Li4FeCrO6 in P1 by r2SCAN+U shifted to the HSE06 gap => computed E_onset − Eg 0.09 eV, direct absorption onset at α = 10 μm⁻¹ 2.43 eV, α_dir(589 nm) 0.00 per μm, photovoltaic efficiency limit of a 0.5 μm film from direct optical transitions 14.5 %
barium strontium telluride (BaSr₅Te₆) in C2/m, #12 by r2SCAN+rVV10 shifted to the HSE06 gap => computed E_onset − Eg 0.65 eV, direct absorption onset at α = 10 μm⁻¹ 3.24 eV, α_dir(589 nm) 0.00 per μm, photovoltaic efficiency limit of a 0.5 μm film from direct optical transitions 3.1 %
lanthanum tungsten nitride (LaWN₃) in Pmc2₁, #26 by r2SCAN shifted to the HSE06 gap => computed E_onset − Eg 0.84 eV, direct absorption onset at α = 10 μm⁻¹ 2.61 eV, α_dir(589 nm) 1.6 per μm, photovoltaic efficiency limit of a 0.5 μm film from direct optical transitions 10.5 %
SrLaTa₂O₃N₃ in P1, #1 by r2SCAN shifted to the HSE06 gap => computed E_onset − Eg 0.32 eV, direct absorption onset at α = 10 μm⁻¹ 3.18 eV, α_dir(589 nm) 0.095 per μm, photovoltaic efficiency limit of a 0.5 μm film from direct optical transitions 14.5 %
Sr₄SbTe₂Br in I4/mmm, #139 by r2SCAN+rVV10 shifted to the HSE06 gap => computed E_onset − Eg 0.06 eV, direct absorption onset at α = 10 μm⁻¹ 2.60 eV, α_dir(589 nm) 3.8 per μm, photovoltaic efficiency limit of a 0.5 μm film from direct optical transitions 25.9 %
lithium americium oxide (Li₅AmO₆) in C2/m, #12 by r2SCAN shifted to the HSE06 gap => computed E_onset − Eg 0.19 eV, direct absorption onset at α = 10 μm⁻¹ 3.10 eV, α_dir(589 nm) 0.57 per μm, photovoltaic efficiency limit of a 0.5 μm film from direct optical transitions 15.3 %
Cs₂Na₂P₂Se₆ in C2/m, #12 by r2SCAN+rVV10 shifted to the HSE06 gap => computed E_onset − Eg 0.66 eV, direct absorption onset at α = 10 μm⁻¹ 3.72 eV, α_dir(589 nm) 0.00 per μm, photovoltaic efficiency limit of a 0.5 μm film from direct optical transitions 5.0 %
francium gadolinium telluride (FrGdTe₄) in P4/nbm, #125 by r2SCAN+rVV10 shifted to the HSE06 gap => computed E_onset − Eg 0.96 eV, direct absorption onset at α = 10 μm⁻¹ 1.89 eV, α_dir(589 nm) 15 per μm, photovoltaic efficiency limit of a 0.5 μm film from direct optical transitions 11.7 %
silver bismuth selenide (AgBiSe₂) in R3̄m, #166 by r2SCAN+rVV10 shifted to the HSE06 gap => computed E_onset − Eg 0.52 eV, direct absorption onset at α = 10 μm⁻¹ 2.43 eV, α_dir(589 nm) 0.00 per μm, photovoltaic efficiency limit of a 0.5 μm film from direct optical transitions 13.3 %
K₂SnSb₂Se₆ in P3̄, #147 by r2SCAN+rVV10 shifted to the HSE06 gap => computed E_onset − Eg 0.45 eV, direct absorption onset at α = 10 μm⁻¹ 2.22 eV, α_dir(589 nm) 3.8 per μm, photovoltaic efficiency limit of a 0.5 μm film from direct optical transitions 19.3 %
C₁₃H₈Cl₂N₆O₂ in P1̄, #2 by r2SCAN+rVV10 shifted to the HSE06 gap => computed E_onset − Eg 0.03 eV, direct absorption onset at α = 10 μm⁻¹ 2.71 eV, α_dir(589 nm) 0.00 per μm, photovoltaic efficiency limit of a 0.5 μm film from direct optical transitions 7.5 %
InCrF4 in C2/c by r2SCAN+U shifted to the HSE06 gap => computed E_onset − Eg 0.56 eV, direct absorption onset at α = 10 μm⁻¹ 3.41 eV, α_dir(589 nm) 0.52 per μm, photovoltaic efficiency limit of a 0.5 μm film from direct optical transitions 13.0 %